Computed values

When Cd2As2Te5 (C2) is calculated with r2SCAN, the magnetic moment is 0.00 μB per formula unit.
When KSbF4 (P4/nmm) is calculated with r2SCAN+rVV10, the magnetic moment is 0.00 μB per formula unit.
We ran r2SCAN+D4 on GeSiTe3 (P21/c) and found that its magnetic moment is 0.00 μB per formula unit.
We ran r2SCAN+U on NiPdO3 (R-3) and found that its magnetic moment is 0.00 μB per formula unit.
We ran r2SCAN on KNaSi4O9 (P-1) and found that its magnetic moment is 0.00 μB per formula unit.
When Cs4NaLiCo2F12 (R3m) is calculated with PBE+U (remark: another spin order may be lower), the magnetic moment is 8.0 μB per formula unit.
We ran r2SCAN on CePd6Bi (I4mm) and found that its magnetic moment is 0.00 μB per formula unit.
We ran vdW-DF3-opt2 on GdB6 (Pm-3m) (remark: in its own antiferromagnetic order) and found that its magnetic moment is 0.00 μB per formula unit.
We ran PBE on Cs2LiFeF6 (P-3m1) (remark: other calculations of this phase find no net moment) and found that its magnetic moment is 5.0 μB per formula unit.
When spinel Co3O4 is calculated with AM05 (remark: not the ground state), the magnetic moment is 3.01 μB per formula unit.
When LiInTeSe (I212121) is calculated with r2SCAN+rVV10, the magnetic moment is 0.00 μB per formula unit.
When V2O3F2 (P-1) is calculated with r2SCAN+U, the magnetic moment is 2.00 μB per formula unit.
We ran r2SCAN on HfZrRh2 (Fm-3m) and found that its magnetic moment is 0.00 μB per formula unit.
When HgZn2Te3 (Imm2) is calculated with r2SCAN+rVV10, the magnetic moment is 0.00 μB per formula unit.
When UPdSn (P63/mmc) is calculated with PBEsol (remark: other calculations of this phase find no net moment), the magnetic moment is 2.74 μB per formula unit.
We ran optB86b-vdW on MnFePt2 (Pmmm) and found that its magnetic moment is 0.00 μB per formula unit.